Computed values

At the r2SCAN+rVV10 level, the radium neptunium sulfide RaNpS3 in #62 shows an energy above the ground-state hull of 0.0 meV atom⁻¹, a cohesive energy of the solid of 5.29 eV per atom, a density of 6.52 g/cm³ and a formation energy E_f calculated with spin–orbit coupling (SOC) of -2.120 eV per atom.
According to r2SCAN+rVV10, Sc2TeS2 in #71 (at 300 K) has a cubic anharmonicity of the forces at classical thermal amplitudes as a percentage of the harmonic term of 18, a four-phonon scattering as a percentage of all scattering of heat-carrying phonons of 19 and a tunnelling contribution as a percentage of thermal conductivity of 2.
According to HSE06 hybrid DFT, RbLi2(BH4)3 in #180 has a calculated direct band gap of 7.64 eV and a calculated band gap including spin-orbit coupling of 7.64 eV.
At the r2SCAN meta-GGA level, the manganese rhodium arsenide MnRhAs2 in #164 shows a bulk elastic modulus of 108 GPa.